First-principles data

HfPtSe4 [P2/m] | PBE+D3(BJ) | unit cell volume: 134.4 Å³ | number of atoms in the cell: 6